Calculated properties

Compound; Space group; Theory; Result
In3Se4; #166; r²SCAN+rVV10; cell volume V (hexagonal axes, Z = 3) 530.2 Å³
NaBa2O6Br; #225; LDA; cell volume V (Z = 4) 526.0 Å³
Hg2ZnSTe2; Cm; r²SCAN; "cell volume V (Z = 2) 356.0 Å³; volume per atom 29.67 Å³"
La6Pb3O2; #139; HSE; cell volume V (Z = 2) 649.6 Å³
Ag4Au5; #139; r²SCAN; "cell volume V 312.8 Å³; number of atoms in the cell 18; volume per atom 17.38 Å³"
Au2Ag2In3Sn5; Fmm2; r²SCAN; "cell volume V (48 atoms) 1187 Å³; volume per atom 24.72 Å³"
ReOF4; #15; BEEF-vdW; "cell volume V (96 atoms) 1510 Å³; volume per atom 15.73 Å³"
aluminate sodalite Sr4Al6O12Se; -; r²SCAN; "cell volume V (Z = 2) 809.1 Å³; volume per atom 17.59 Å³"
TiTaNbN3; P3m1; PET-OMat-S (machine-learned potential); "cell volume V 63.01 Å³; number of atoms in the cell 6"
Y2Pd6Al; #12; r²SCAN; "cell volume V 321.4 Å³; number of atoms in the cell 18; volume per atom 17.86 Å³"
Ca2IrNbO6; #14; r²SCAN; cell volume V (20 atoms) 236.0 Å³
YSc6AlN8; #25; MACE-MPA-0 (machine-learned potential); cell volume V (Z = 1) 185.6 Å³
Al2O3; R-3; CHGNet 0.3.0+D3(BJ) (machine-learned potential); cell volume V (hexagonal axes, 30 atoms) 270.0 Å³
KFeO2; P213; GGA-PBEsol; "cell volume V 520.0 Å³; number of formula units Z 8"
ZrOSe; #198; r²SCAN+rVV10; "cell volume V 197.9 Å³; number of atoms in the cell 12; volume per atom 16.49 Å³"
CrVO4; #65; GGA-PBEsol; "cell volume V 113.8 Å³; number of formula units Z 2"